r²SCAN run on NbW4 [C2/m] finished: energy above hull = 9 meV/atom, cohesive energy = 7.71 eV/atom, states at Fermi level = 0.37 per eV per atom, unenhanced Sommerfeld coefficient = 4.30 mJ/(mol K²), density = 16.94 g/cm³, formation energy with spin-orbit coupling = -0.039 eV/atom
r²SCAN run on Ca2MgPd2 [Immm] finished: energy above hull = 0.0 meV/atom, cohesive energy = 3.47 eV/atom, states at Fermi level = 0.41 per eV per atom, unenhanced Sommerfeld coefficient = 4.85 mJ/(mol K²), density = 4.65 g/cm³
r²SCAN run on BaNiZr2N4 [Cmcm] finished: energy above hull = 37 meV/atom, cohesive energy = 5.92 eV/atom, states at Fermi level = 0.12 per eV per atom, unenhanced Sommerfeld coefficient = 2.32 mJ/(mol K²), density = 6.63 g/cm³
r²SCAN run on La6FePd2 [P2_1/c] finished: energy above hull = 110 meV/atom, cohesive energy = 4.34 eV/atom, states at Fermi level = 0.98 per eV per atom, unenhanced Sommerfeld coefficient = 20.70 mJ/(mol K²), density = 6.67 g/cm³
r²SCAN run on SmIr2P2 [P4/nmm] (remark: 4f levels left out) finished: energy above hull = 0.0 meV/atom, states at Fermi level = 0.31 per eV per atom, unenhanced Sommerfeld coefficient = 3.65 mJ/(mol K²), density = 12.13 g/cm³, formation energy with spin-orbit coupling = -1.112 eV/atom
r²SCAN+rVV10 run on Ba2SrCu [Cmcm] finished: energy above hull = 85 meV/atom, cohesive energy = 2.58 eV/atom, states at Fermi level = 0.93 per eV per atom, unenhanced Sommerfeld coefficient = 8.76 mJ/(mol K²), density = 4.00 g/cm³
r²SCAN+rVV10 run on InSn2Bi [P4/mmm] finished: energy above hull = 162 meV/atom, cohesive energy = 2.89 eV/atom, states at Fermi level = 0.39 per eV per atom, unenhanced Sommerfeld coefficient = 3.72 mJ/(mol K²), density = 8.34 g/cm³, formation energy with spin-orbit coupling = 0.146 eV/atom
r²SCAN+rVV10 run on Cs4NaCa3Br12 [Im-3m] finished: energy above hull = 52 meV/atom, cohesive energy = 3.47 eV/atom, states at Fermi level = 0.74 per eV per atom, unenhanced Sommerfeld coefficient = 34.6 mJ/(mol K²), density = 3.77 g/cm³
r²SCAN run on Pa8HfS17 [C2/m] finished: energy above hull = 0.0 meV/atom, cohesive energy = 6.05 eV/atom, states at Fermi level = 0.54 per eV per atom, unenhanced Sommerfeld coefficient = 33.3 mJ/(mol K²), density = 7.19 g/cm³, formation energy with spin-orbit coupling = -1.917 eV/atom
r²SCAN run on Sr3Ga3Al8 [Immm] finished: energy above hull = 128 meV/atom, cohesive energy = 3.28 eV/atom, states at Fermi level = 0.34 per eV per atom, unenhanced Sommerfeld coefficient = 11.2 mJ/(mol K²), density = 3.73 g/cm³
r²SCAN run on Sr2Au3In [Fmmm] finished: energy above hull = 56 meV/atom, cohesive energy = 3.42 eV/atom, states at Fermi level = 0.59 per eV per atom, unenhanced Sommerfeld coefficient = 8.40 mJ/(mol K²), density = 9.16 g/cm³, formation energy with spin-orbit coupling = -0.717 eV/atom
r²SCAN run on Sc5Rh4Zn [P4/mmm] finished: energy above hull = 1 meV/atom, cohesive energy = 5.28 eV/atom, states at Fermi level = 0.34 per eV per atom, unenhanced Sommerfeld coefficient = 7.9 mJ/(mol K²), density = 6.89 g/cm³